* SnRh₂Sc₃ (P4/mmm): DFT (r2SCAN) unscreened Drude plasma frequency ħω_p 3.71 eV, lowest bare plasma energy over all polarisations 3.64 eV, lowest bulk plasmon energy 12.28 eV, −ε′/ε″ (633 nm) 0.02, solar-weighted absorptance of an optically thick sample 44 %, luminous transmittance of a 10 nm thick film 27 %
* cubic Laves phase Pd₂Sr (Fd3̄m): DFT (r2SCAN) unscreened Drude plasma frequency ħω_p 2.88 eV, lowest bulk plasmon energy 8.02 eV, −ε′/ε″ (633 nm) 0.04, solar-weighted absorptance of an optically thick sample 45 %, luminous transmittance of a 10 nm thick film 25 %, mean interband ε″ (800–2500 nm) 28
* LaMg2Ga2 (P4/mmm): DFT (r2SCAN) unscreened Drude plasma frequency ħω_p 5.17 eV, lowest bare plasma energy over all polarisations 4.78 eV, lowest bulk plasmon energy 12.20 eV, −ε′/ε″ (633 nm) 0.64, solar-weighted absorptance of an optically thick sample 37 %, luminous transmittance of a 10 nm thick film 31 %
* CaRh6Zn5 (Immm): DFT (r2SCAN) unscreened Drude plasma frequency ħω_p 5.00 eV, lowest bare plasma energy over all polarisations 4.76 eV, lowest bulk plasmon energy 12.56 eV, −ε′/ε″ (633 nm) 0.15, solar-weighted absorptance of an optically thick sample 37 %, luminous transmittance of a 10 nm thick film 31 %
* GaIn₂BaGe (Imm2): DFT (r2SCAN) unscreened Drude plasma frequency ħω_p 4.24 eV, lowest bare plasma energy over all polarisations 1.72 eV, lowest bulk plasmon energy 11.33 eV, −ε′/ε″ (633 nm) 0.00, solar-weighted absorptance of an optically thick sample 38 %, luminous transmittance of a 10 nm thick film 17 %
* AgLi₄Ge (Cmcm): DFT (r2SCAN) unscreened Drude plasma frequency ħω_p 4.40 eV, lowest bare plasma energy over all polarisations 3.36 eV, lowest bulk plasmon energy 11.22 eV, −ε′/ε″ (633 nm) 0.39, solar-weighted absorptance of an optically thick sample 42 %, luminous transmittance of a 10 nm thick film 33 %
* NbNiGe (Pnma): DFT (r2SCAN) unscreened Drude plasma frequency ħω_p 2.68 eV, lowest bare plasma energy over all polarisations 2.24 eV, lowest bulk plasmon energy 20.49 eV, solar-weighted absorptance of an optically thick sample 46 %, luminous transmittance of a 10 nm thick film 20 %, width of the hyperbolic frequency range 0.00 eV
* Y2CBi (P63/mmc): DFT (r2SCAN) unscreened Drude plasma frequency ħω_p 4.13 eV, lowest bare plasma energy over all polarisations 1.09 eV, lowest bulk plasmon energy 14.13 eV, solar-weighted absorptance of an optically thick sample 47 %, width of the hyperbolic frequency range 0.24 eV
* Al₃PdIrNiZr₃ (P6̄): DFT (r2SCAN) unscreened Drude plasma frequency ħω_p 2.98 eV, lowest bare plasma energy over all polarisations 1.03 eV, lowest bulk plasmon energy 16.61 eV, solar-weighted absorptance of an optically thick sample 43 %, luminous transmittance of a 10 nm thick film 17 %, width of the hyperbolic frequency range 0.41 eV
* PdSi₂P₃ (Imm2): DFT (r2SCAN) unscreened Drude plasma frequency ħω_p 2.13 eV, lowest bare plasma energy over all polarisations 0.66 eV, lowest bulk plasmon energy 0.79 eV, onset of interband transitions 0.87 eV, width of the transparency window above the plasmon 0.08 eV, solar-weighted absorptance of an optically thick sample 58 %
* ScNi2Ir (P4/mmm): DFT (r2SCAN) unscreened Drude plasma frequency ħω_p 4.88 eV, lowest bare plasma energy over all polarisations 4.58 eV, lowest bulk plasmon energy 11.49 eV, solar-weighted absorptance of an optically thick sample 39 %, luminous transmittance of a 10 nm thick film 15 %, width of the hyperbolic frequency range 0.00 eV
* Hf2NbZn (P4/mmm): DFT (r2SCAN) unscreened Drude plasma frequency ħω_p 5.09 eV, lowest bare plasma energy over all polarisations 3.64 eV, lowest bulk plasmon energy 18.13 eV, solar-weighted absorptance of an optically thick sample 40 %, luminous transmittance of a 10 nm thick film 29 %, width of the hyperbolic frequency range 0.00 eV